- calcium silver germanide CaAg3Ge in P4/nmm: r2SCAN+rVV10 magnetic moment per formula unit 0.00 μB
- Co-Ag-Ru compound Co3Ag2Ru3 in P3m1: PBEsol (remark: not the ground state) magnetic moment per formula unit 3.83 μB